Computed values

At the DFT-r2SCAN level, YAgAl4Ge2 (R-3m, #166) shows a plasma frequency of 3.99 eV, a √⟨v_F²⟩ of 8.23 ×10⁵ m/s, a ρλ of 26.1 ×10⁻¹⁶ Ω m², a smallest intraband plasma frequency of 2.00 eV, a highest plasma frequency ωp in any direction of 4.68 eV and a resistivity scaling figure of merit ρλ for the best axis of 18.9 ×10⁻¹⁶ Ω m².
According to DFT-r2SCAN, ThNiAl (P-62m, #189) has a ρ × λ (worst axis) of 46.4 ×10⁻¹⁶ Ω m².
According to r2SCAN shifted to the HSE06 gap, TlTa(PO4)2 (C2/m, #12) has an E_onset (direct absorption, α = 1/μm) of 4.96 eV, a calculated E_onset − Eg of 0.36 eV, an E_onset (direct absorption, α = 10/μm) of 5.11 eV, an α_dir(589 nm) of 0.00 per μm and an ideal solar cell efficiency for a 0.5 μm thick absorber with direct absorption only of 0.0 %.
At the DFT-r2SCAN level, CaAl7 (Fm-3m, #225) shows a small-sphere absorption in water over the 400–700 nm range of 5.3 μm²/μm³ and a small-sphere absorption in water over the 700–1350 nm range of 1.9 μm²/μm³.
At the DFT-r2SCAN level, Zr6PtSn (Pm-3, #200) shows a calculated VBM–CBM gap of 0.00 eV.
According to DFT-r2SCAN, Ce3Ga (Pm-3m, #221) has a magnetic polarization J of 0.45 T and a spin polarization at the Fermi level of 57 %.
At the DFT-r2SCAN level, Ti5Ta2Pd (Fmm2) shows a Ti 3d projected DOS at the Fermi level (states/eV per Ti atom) of 1.03, a Ta 5d projected DOS at the Fermi level (states/eV per Ta atom) of 1.04 and a Pd 4d projected DOS at the Fermi level (states/eV per Pd atom) of 0.14.
According to DFT-r2SCAN, YCuHfS4 (Imma, #74) has a mean Y on-site force constant of 158 N/m, a mean Cu on-site force constant of 46 N/m, a mean Hf on-site force constant of 167 N/m and a mean S on-site force constant of 128 N/m.
At the DFT-r2SCAN level, LaYPd2 (Amm2) shows a volume of 23.9 Å³ per atom.
At the DFT-r2SCAN level, Cu2Cr3TaS8 (Pm, #6) shows a formation enthalpy of -0.89 eV per atom.
According to DFT-r2SCAN, La3CuSiS7 (P6_3, #173) has a clamped-ion dielectric permittivity ε(∞) of 6.49, an ionic dielectric constant of 8.18, a n of 2.55, a birefringence magnitude of 0.056, a sub-gap reflectivity R of 0.190 and an electronic dipole polarizability of 42.0 Å³ per formula unit.
At the DFT-PBEsol level, anatase HfO2 shows a static dielectric constant of 12.8. Experiment gives HfO2 (phase not stated) a static permittivity of 25 (bulk value).